compound & symmetry & functional & result \\
\hline
tetragonal Ba$_4$FN$_8$RbZr$_4$ & I4/mmm & DFT (r2SCAN) & cell volume (36 atoms) 684.7 Å³; volume per atom 19.02 Å³ \\
rhombohedral Mo$_2$Ni$_6$O$_{17}$V$_2$ & R32 & r²SCAN+U+rVV10 & cell volume (hexagonal axes) 902.3 Å³; number of atoms in the cell 81; volume per atom 11.14 Å³ \\
cubic Laves phase Ni$_2$Zr & - & HSE12s & cell volume (Z = 8) 329.4 Å³; volume per atom 13.72 Å³ \\
orthorhombic Ce$_5$O$_{16}$Zr$_3$ & C222 & r²SCAN+rVV10 & cell volume (Z = 2) 606.7 Å³; volume per atom 12.64 Å³ \\
Rh6CuZn5 & Immm & DFT (r2SCAN) & cell volume 317.0 Å³; number of atoms in the cell 24; volume per atom 13.21 Å³ \\
monoclinic O$_2$SnZn & Pm & DFT-PBEsol & cell volume 189.6 Å³; number of atoms in the cell 12; volume per atom 15.80 Å³ \\
tetragonal BaCoLaO$_4$ & I4mm & MACE-MPA-0 (machine-learned potential) & cell volume 208.8 Å³; number of atoms in the cell 14 \\
KHI2 & C2/c & DFT (LDA) & cell volume (Z = 4) 549.9 Å³ \\